DFT results

Within r2SCAN, BIrPd (Fdd2) is found to have a resistivity at 300 K (a) of 29 μΩ cm, a resistivity at 300 K (b) of 57 μΩ cm and a resistivity at 300 K (c) of 33 μΩ cm. Within r2SCAN, Mg2IrAg2 (I4/mmm) is found to have a resistivity at 300 K (a) of 6.6 μΩ cm and a resistivity at 300 K (c) of 5.7 μΩ cm. Ru2Zr (P6_3/mmc) was studied in r2SCAN, where its resistivity at 300 K (a) equals 140 μΩ cm and its resistivity at 300 K (c) equals 89 μΩ cm. Within PBEsol, AlCo5 (Cmmm) is found to have a resistivity at 300 K (a) of 8.8 μΩ cm, a resistivity at 300 K (b) of 14 μΩ cm and a resistivity at 300 K (c) of 8.9 μΩ cm. Al4PdPt3Sr2 (P-4m2) was studied in r2SCAN, where its resistivity at 300 K (a) equals 20 μΩ cm and its resistivity at 300 K (c) equals 41 μΩ cm. CSnTi2 MAX phase was studied in PBEsol + SOC, where its resistivity at 300 K (a) equals 11 μΩ cm and its resistivity at 300 K (c) equals 27 μΩ cm. Al2BaGe2Sr (P-3m1) was studied in r2SCAN, where its resistivity at 300 K (a) equals 93 μΩ cm and its resistivity at 300 K (c) equals 260 μΩ cm. ZrRh (Pnma) was studied in r2SCAN, where its resistivity at 300 K (a) equals 30 μΩ cm, its resistivity at 300 K (b) equals 28 μΩ cm and its resistivity at 300 K (c) equals 41 μΩ cm. B2CoW2 (Immm) was studied in r2SCAN, where its resistivity at 300 K (a) equals 18 μΩ cm, its resistivity at 300 K (b) equals 14 μΩ cm and its resistivity at 300 K (c) equals 25 μΩ cm. Within r2SCAN, YCoSi2 (Cmcm) is found to have a resistivity at 300 K (a) of 21 μΩ cm, a resistivity at 300 K (b) of 75 μΩ cm and a resistivity at 300 K (c) of 16 μΩ cm. TiP-type HfP was studied in PBEsol + SOC, where its resistivity at 300 K (a) equals 24 μΩ cm and its resistivity at 300 K (c) equals 40 μΩ cm. Within PBEsol, Au4Cr (I4/m) is found to have a resistivity at 300 K (a) of 10 μΩ cm and a resistivity at 300 K (c) of 5.6 μΩ cm. AlMgSi (Pnma) was studied in r2SCAN, where its resistivity at 300 K (a) equals 36 μΩ cm, its resistivity at 300 K (b) equals 8.1 μΩ cm and its resistivity at 300 K (c) equals 11 μΩ cm. hexagonal close-packed Ni was studied in PBEsol, where its resistivity at 300 K (a) equals 2.2 μΩ cm and its resistivity at 300 K (c) equals 2.7 μΩ cm. In the lab, Ni (Fm-3m) shows a resistivity of 6.9 μΩ cm (293 K, pure) and a resistivity of 6.99 μΩ cm (293 K). PdSn3Sr (I4mm) was studied in r2SCAN, where its resistivity at 300 K (a) equals 21 μΩ cm and its resistivity at 300 K (c) equals 34 μΩ cm.